Crystal, Space group, Functional, Remark, Net moment [μB per atom]
Th2N2Te, P-3m1, GGA-PBE, -, 0.0
SrTaSbO6, P312, r²SCAN, -, 0.0
ThGeTe, P4/nmm, r²SCAN, -, 0.0
CaIn2Pb2, C2/m, r²SCAN, -, 0.0
NdScTe3, C2/c, r²SCAN, 4f moments left out, 0.0
LiAcBi2Te, P4/nmm, DFT-LDA, -, 0.0
α-NaVO2, -, r²SCAN+U+rVV10, -, 0.0
Fe(SO4)F, C2/c, r²SCAN+U+rVV10, -, 0.0
Cs2Cu2SnTe4, C222, r²SCAN+rVV10, -, 0.0
β-MnO2, P42/mnm, r²SCAN+rVV10, -, 0.0
SnBi2, P-3m1, r²SCAN+rVV10, -, 0.0
Pb5Bi2O4F8, Imm2, r²SCAN+rVV10, -, 0.0
LaV2B6, Immm, r²SCAN, -, 0.0
NbNiGe, Pnma, r²SCAN, -, 0.0
LiAlS2, I-42d, r²SCAN+rVV10, -, 0.0
K2PtH6, Fm-3m, r²SCAN+rVV10, -, 0.0